First-principles data

ordered AlAs0.6Sb0.4 [C2] / DFT (PBE) / unit cell volume: 520.7 Å³ / number of atoms in the cell: 20 / volume per atom: 26.03 Å³
Ti5Sn2B8 [P-3m1] / r2SCAN meta-GGA / cell volume (15 atoms): 165.2 Å³
Mg2LaTaO6 [R-3] / HSE06 hybrid DFT / cell volume V (hexagonal axes, 30 atoms): 384.3 Å³
alpha-CsSb / r2SCAN meta-GGA / unit cell volume (Z = 8): 774.9 Å³
Ta10MoW [C2/m] / BEEF-vdW / unit cell volume (24 atoms): 429.9 Å³
ScSiS3 [C2/m] / r2SCAN meta-GGA / unit cell volume (20 atoms): 445.4 Å³
Ba4Ru4As3P [I4mm] / r2SCAN meta-GGA / volume of the unit cell: 690.6 Å³ / number of atoms in the cell: 24
MgHg3S2SeTe [Cm] / r2SCAN meta-GGA / cell volume (16 atoms): 451.3 Å³
MgSO [R3m] / DFT (PBEsol) / cell volume V (hexagonal axes): 130.1 Å³ / number of atoms in the cell: 9 / volume per atom: 14.46 Å³
InBiTa2O8 [P-1] / r2SCAN meta-GGA / unit-cell volume (24 atoms): 306.0 Å³
La6ZnGe2 [Immm] / r2SCAN meta-GGA / volume of the unit cell: 1120 Å³ / number of formula units Z: 4
AuAlTe2 [I-42d] / r2SCAN meta-GGA / cell volume: 480.0 Å³ / number of formula units Z: 4
LaAuSi [P6_3mc] / OFR2 / unit cell volume: 136.5 Å³ / number of atoms in the cell: 6
rock-salt HfN / DFT (PBE) / unit-cell volume: 93.21 Å³ / number of formula units Z: 4
LaNi2 [P6/mmm] / r2SCAN meta-GGA / unit cell volume: 57.39 Å³ / number of formula units Z: 1 / volume per atom: 19.13 Å³
GaAlP2 [P-4m2] / GFN1-xTB (tight binding) / conventional cell volume: 87.70 Å³ / number of formula units Z: 1
ordered ZrSi0.75Ge0.25 [P2/m] / rev-vdW-DF2 / unit-cell volume (8 atoms): 149.6 Å³
BaNiPdSb2 [I-4m2] / r2SCAN meta-GGA / cell volume: 240.3 Å³ / number of atoms in the cell: 10 / volume per atom: 24.03 Å³
Pt4CuAu4Hg3 [P3m1] / r2SCAN meta-GGA / volume of the unit cell (12 atoms): 204.1 Å³
SiC [Pbam] / r2SCAN meta-GGA / volume of the unit cell (16 atoms): 168.5 Å³
SrAg2SiSe4 [I-42m] / SevenNet-0 (machine-learned potential) / unit-cell volume (Z = 2): 413.6 Å³
TiTaAl4 [P2/m] / PET-OMat-S (machine-learned potential) / cell volume (Z = 2): 192.5 Å³
filled skutterudite CeRu4Sb12 / BLYP / cell volume: 879.6 Å³ / number of formula units Z: 2 / volume per atom: 25.87 Å³
In3AlAs2P2 [Fmm2] / DFT (PBEsol) / conventional cell volume: 810.9 Å³ / number of formula units Z: 4
LiBC [P6_3/mmc] / r²SCAN+rVV10 / unit-cell volume (6 atoms): 45.30 Å³
C4H8N2S2 [C2/c] / r²SCAN+rVV10+SOC / volume of the conventional unit cell: 590.8 Å³ / number of formula units Z: 4
IrRhIn2 [Fm-3m] / r²SCAN+SOC / volume of the conventional unit cell (16 atoms): 266.1 Å³ / volume per atom: 16.63 Å³
KCuTiN2 [P-4m2] / DFT (PBEsol) / unit cell volume: 77.27 Å³ / number of formula units Z: 1 / volume per atom: 15.45 Å³
Ba2GdInS5 [Cmc2_1] / r²SCAN+rVV10 / unit cell volume: 960.8 Å³ / number of formula units Z: 4
Al4InNPAs3 [Cm] / PET-MAD-S 1.6 (machine-learned potential) / conventional cell volume (20 atoms): 409.5 Å³
Pb8Si7C [R3m] / r2SCAN meta-GGA / unit cell volume (hexagonal axes): 1364 Å³ / number of formula units Z: 3
CuAu-type Ga0.5In0.5As / PBE+D3(BJ) / volume of the conventional unit cell: 102.7 Å³ / number of atoms in the cell: 4 / volume per atom: 25.69 Å³